[PBE+U] CaV4O7 (C2/c, no. 15) (remark: another spin order may be lower): total magnetic moment = 8.00 μB per formula unit
[r2SCAN] HfZrN2 (P6_3/mmc, no. 194): total magnetic moment = 0.00 μB per formula unit
[vdW-DF-cx] Li4Pd3 (R-3m, no. 166): total magnetic moment = 0.00 μB per formula unit
[r2SCAN] NbCoP (P6_3/mmc, no. 194): total magnetic moment = 0.00 μB per formula unit